Calculated properties

Formula	Symmetry	Case	Functional	Remark	Result
CsPaO3	Pm-3m	-	r²SCAN	-	net moment 0.00 μB per atom
ScCu4Zn4	I4/mmm	-	r²SCAN	-	states at the Fermi level per eV per atom of its element (Sc 3d) 1.04; states at the Fermi level per eV per atom of its element (Cu 3d) 0.083; states at the Fermi level per eV per atom of its element (Zn 3d) 0.009
yttrium monobismuthide (YBi)	P63/mmc	-	r2SCAN+rVV10	-	states at Fermi level with spin-orbit coupling 0.17 per eV per atom
Cu2SiS3	Imm2	mobile holes (h⁺)	HSE06 with spin–orbit coupling	-	Seebeck coefficient at 600 K (doping 1e+18 per cm³) 645 μV/K; Seebeck coefficient at 600 K (doping 1e+19 per cm³) 447 μV/K; Seebeck coefficient at 600 K (doping 1e+20 per cm³) 249 μV/K; Seebeck coefficient at 600 K (doping 1e+21 per cm³) 68 μV/K
RhAg4	I4/m	+2.4% [001] uniaxial strain, lateral dimensions fixed	PBEsol	-	lowest optical phonon at the zone centre (negative if imaginary) 108.9 cm⁻¹
Gd3FeO6	Cmc21	(1 1 0) facet	r²SCAN	-	surface energy 1.04 J/m²
ScCo2SiB	I4mm	-	r²SCAN	-	bulk modulus 190 GPa
Sc5Sb4S	I4/mmm	(1 1 0) facet, 11.4 Å thick film	PET-OMAD-S (machine-learned potential)	-	surface energy 0.52 J/m²
NiPd	Pmma	-	r2SCAN with spin–orbit coupling	-	spin magnetisation 0.55 T
NiV4S8	C2/m	(3 1 -2) facet, terminated by half a layer of S over S, S and 2 V, from the bulk band edges	r²SCAN	-	surface ionization energy 5.71 eV
Tl2MgF4	I4/mmm	-	rev-vdW-DF2	-	density 7.28 g/cm³; energy above competing phases -7 meV/atom
C2H4N2O4	P-1	-	r2SCAN+rVV10	-	electron mass (at 6° from b) 5.9 m_e; electron mass (at 5° from the normal to the ab plane) 44 m_e
Y2AuB2	Cmmm	-	r²SCAN	-	resistivity times mean free path along worst axis 15.5 ×10⁻¹⁶ Ω m²; spin polarisation of current 4 %
Rh3Sn4	R-3m	-	vdW-DF-cx	-	density of states within about 0.2 eV of the Fermi level 0.445 states/eV per atom
K2CdThTeS3	Pm	-	PBEsol	-	bulk modulus 32 GPa
SnHgZn3S3Te2	Cm	-	HSE06	-	mean distance from the Sn site to its 4 nearest neighbours 2.885 Å
α-BaZn2P2	-	-	r2SCAN shifted to the HSE06 gap	-	calculated onset above band gap 0.81 eV; onset of direct absorption at 10 per μm 2.35 eV; direct absorption at 589 nm 3.7 per μm; efficiency of an ideal solar cell 0.5 μm thick by direct absorption 13.9 %
TaMn	R-3m	-	r2SCAN+DMFT at 600 K with a fixed double counting, paramagnetic	-	paramagnet's gap by DMFT 0.0 eV; largest instantaneous local moment along one axis by DMFT 2.14 μB; paramagnet's largest lasting local moment along one axis by DMFT 0.74 μB
Fm-3m NaCl(100) on P-3m1 CaZn2As2(10-11)	-	-	r2SCAN+rVV10	-	work of separation 0.410 J/m²; shortest distance across 2.66 Å; interface dipole -1.03 eV
Cd5TeS4	I-4m2	Te on the Cd site, Wyck. 2a, frac. coords. 0 0 0	HSE06	further charges may be stable	transition level above valence band (+1/0) 0.31 eV; transition level below conduction band (+1/0) 1.07 eV
LaPt4Ga	P-6m2	-	r²SCAN	-	energy of formation -0.90 eV per atom
Zr4PdPt3	Pm	-	r²SCAN	-	electrons per atom (filled shells, Zr 4d) 2.9; band centre from the Fermi level (filled shells, Zr 4d) -2.64 eV; electrons per atom (filled shells, Pd 4d) 9.2; band centre from the Fermi level (filled shells, Pd 4d) -3.91 eV; electrons per atom (filled shells, Pt 5d) 8.8; band centre from the Fermi level (filled shells, Pt 5d) -4.15 eV
Bi2Sc2AlN5	R3m	-	HSE06	-	energy of formation -0.48 eV per atom
CsHO	Pnma	(1 0 0) facet, 8.8 Å thick film	HISS+SOC	-	calculated band gap 4.62 eV